r2SCAN + SOC run on tetragonal GaCrIr2 (space group P4/mmm) finished: orbital moments (spins along c, Cr) = 0.030 μB, orbital moments (spins along a, Cr) = 0.068 μB